r2SCAN gives PtPdSi (P4/nmm) a cell volume V (6 atoms) of 87.30 Å³.
r2SCAN gives ZnCo (P4/mmm, tetragonal) a volume of the unit cell (Z = 1) of 24.16 Å³.
r2SCAN+rVV10 predicts that CoSeCl (C2/m, monoclinic) has a volume of the conventional unit cell (Z = 4) of 226.2 Å³.
r2SCAN gives GaPdLu (P-62m, hexagonal) a unit cell volume of 165.6 Å³ and a number of formula units Z of 3.
r2SCAN gives TiTaFe4Al2 (P4/mmm) a cell volume V of 98.88 Å³ and a number of atoms in the cell of 8.
r2SCAN predicts that Ga2LuLaO6 (C2/c, monoclinic) has a volume of the conventional unit cell (40 atoms) of 546.0 Å³ and a volume per atom of 13.65 Å³.
MACE-MPA-0 (machine-learned potential) predicts that AgInTe2 (I-42d) has a unit cell volume of 561.5 Å³ and a number of formula units Z of 4.
r2SCAN gives Cu2GaGe (R-3m) a volume of the conventional unit cell (hexagonal axes, Z = 6) of 359.8 Å³.
HSE06 predicts that Cu2HfLa (P4/mmm, tetragonal) has a volume of the conventional unit cell (4 atoms) of 82.01 Å³.
r2SCAN gives Ta3Ru2HfO12 (Cmm2, orthorhombic) a unit cell volume of 418.7 Å³ and a number of formula units Z of 2.
PET-OMat-S (machine-learned potential) gives AlHfCSi (R3m, rhombohedral) a volume of the unit cell (hexagonal axes, 12 atoms) of 173.9 Å³.
SevenNet-0 (machine-learned potential) predicts that Cs4MgAs2 (R-3m) has a unit cell volume (hexagonal axes) of 1054 Å³, a number of formula units Z of 3 and a volume per atom of 50.20 Å³.